Calculated properties

Calculations on monoclinic YAu2S4O16 in C2/m with DFT-r2SCAN yield a rms displacement along one axis at 0 K (Y) of 0.039 Å, a rms displacement along one axis at 0 K (Au) of 0.033 Å, a rms displacement along one axis at 0 K (S) of 0.043 Å and a rms displacement along one axis at 0 K (O) of 0.062 Å.
With r2SCAN with spin–orbit coupling, we obtain for hexagonal dilithium peroxide (Li2O2) in P-62m a valence spin splitting of 0.00 meV and a conduction spin splitting of 0.00 meV.
With DFT-r2SCAN, we obtain for trigonal In2Sc4O9 in P-3c1 an electrons per atom (filled shells, O 2p) of 5.0 and a band centre from the valence band top (filled shells, O 2p) of -1.65 eV.
Calculations on VCrB2 in Amm2 with DFT-r2SCAN yield a mean Bader basin volume (V) of 8.4 Å³, a mean Bader basin volume (Cr) of 9.2 Å³ and a mean Bader basin volume (B) of 8.4 Å³.
Calculations on monoclinic PtLa2Ge in P2_1/m with DFT-r2SCAN yield a reflectance (450 nm) of 44 %, a reflectance (550 nm) of 47 %, a reflectance (633 nm) of 52 % and a reflectance (650 nm) of 52 %.
Calculations on n-type carriers in triclinic ScSeS in P-1 with r2SCAN with spin–orbit coupling (remark: The undoped crystal's own electrons and holes change the coefficient by 10 μV/K or more up to 10¹⁸ per cm³ at 900 K, and the second set's often at heavier doping and lower temperature too. Those values hang on the gap, and on giving electrons and holes the same relaxation time. r2SCAN usually makes a gap too narrow. HSE06 gives these bands a gap of 1.94 eV) yield a Seebeck coefficient at 600 K (doping 1e+18 per cm³) of -703 μV/K, a Seebeck coefficient at 600 K (doping 1e+19 per cm³) of -505 μV/K, a Seebeck coefficient at 600 K (doping 1e+20 per cm³) of -307 μV/K and a Seebeck coefficient at 600 K (doping 1e+21 per cm³) of -108 μV/K.
Calculations on monoclinic C7H5O2I in P2_1 with r2SCAN+rVV10 yield a field gradient Vzz (I) of 105 ×10²¹ V/m², a field gradient's asymmetry (I) of 0.08, a quadrupole coupling size (I) of 1750 MHz and a highest NQR line (I) of 524 MHz.
With DFT-r2SCAN, we obtain for tetragonal ordered Cu3Ge0.75Si0.25 in P4/mmm a mean Bader charge (Cu) of 0.03 e, a mean Bader charge (Ge) of -0.12 e and a mean Bader charge (Si) of 0.02 e.
With r2SCAN+U shifted to the HSE06 gap, we obtain for cubic MnPb2TeO6 in Fm-3m a direct absorption at 589 nm of 0.00 per μm and an efficiency of an ideal solar cell 0.5 μm thick by direct absorption of 3.1 %.
With r2SCAN+rVV10, we obtain for trigonal Mo2WSe2S4 in P3m1 a computed least direct gap slope with log volume of -1.65 eV and a hydrostatic bulk modulus of 35.8 GPa.
With AM05, we obtain for the (110) face of tetragonal germanium(II) telluride (GeTe) in P4/m (film thickness 13.8 Å) a surface energy of 0.19 J/m².
Calculations on tetragonal Pd8Mn2S in P4/mmm with DFT-r2SCAN yield an electrons per atom (filled shells, Mn 3d) of 5.4, a band centre from the Fermi level (filled shells, Mn 3d) of -2.89 eV, an electrons per atom (filled shells, Pd 4d) of 9.3, a band centre from the Fermi level (filled shells, Pd 4d) of -2.78 eV, an electrons per atom (filled shells, S 3p) of 4.3 and a band centre from the Fermi level (filled shells, S 3p) of -6.21 eV.
With DFT-r2SCAN, we obtain for the (100) surface of Sr2Rh4GaSb3 in P-4m2 (ending in SrRh2Sb2 over SrRh2GaSb and, on the other side, ending in SrRh2GaSb over SrRh2Sb2) a mean surface energy of 0.96 J/m² and a mean tensile surface stress averaged over directions of 1.7 N/m.
With DFT-r2SCAN, we obtain for Cu2UO2(PO4)2 in C2/m a computed least direct gap of 1.87 eV and a computed band gap with spin-orbit coupling of 1.67 eV.
With r2SCAN+U+rVV10, we obtain for Tutton salt Tl2Mn(SO4)2·6H2O a rms displacement along one axis at 298 K (Tl) of 0.182 Å, a rms displacement along one axis at 298 K (Mn) of 0.143 Å, a rms displacement along one axis at 298 K (H) of 0.203 Å, a rms displacement along one axis at 298 K (S) of 0.142 Å and a rms displacement along one axis at 298 K (O) of 0.177 Å.
With DFT-PBEsol, we obtain for trigonal dizirconium carbide (Zr2C) in P-31m a density of states within about 0.2 eV of the Fermi level of 1.007 states/eV per atom.
With DFT-r2SCAN, we obtain for orthorhombic InAuNb6 in Pmna a bulk modulus of 176 GPa.
With DFT-r2SCAN, we obtain for monoclinic RuAcSr2O6 in P2_1/c a field gradient Vzz (Ru) of -1.42 ×10²¹ V/m², a field gradient's asymmetry (Ru) of 0.99, a quadrupole coupling size (Ru) of 15.8 MHz and a highest NQR line (Ru) of 4.19 MHz.
Calculations on monoclinic AgTl2ICl6 in C2/m with r2SCAN+rVV10 yield a field gradient Vzz (Tl) of 14.3 ×10²¹ V/m², a field gradient's asymmetry (Tl) of 0.70, a field gradient Vzz (Ag) of -12.4 ×10²¹ V/m², a field gradient's asymmetry (Ag) of 0.16, a field gradient Vzz (I) of -168 ×10²¹ V/m² and a field gradient's asymmetry (I) of 0.07.
Calculations on triclinic C14H13N5O2S in P-1 with r2SCAN+rVV10 yield an electron effective mass of 9.10 electron masses.
Calculations on orthorhombic InCa2NaF8 in Pmmm with DFT-r2SCAN yield a hole mass (along b) of 0.97 m_e.
With DFT-r2SCAN, we obtain for Rh7Pt5 in C2/m a computed band gap with spin-orbit coupling of 0.00 eV.
With r2SCAN+rVV10 with HSE06 band edges, we obtain for N_Se in monoclinic InCdAgSe3 in Cm (2a site at (0.17, 0, 0.9)) a transition level above valence band (0/-1) of 0.04 eV and a transition level below conduction band (0/-1) of 0.70 eV.
Calculations on orthorhombic BiZnSr2Sb in Cmc2_1 with r2SCAN+rVV10 yield a mean Bader basin volume (Sr) of 21.6 Å³, a mean Bader basin volume (Zn) of 20.2 Å³, a mean Bader basin volume (Bi) of 48.2 Å³ and a mean Bader basin volume (Sb) of 51.6 Å³.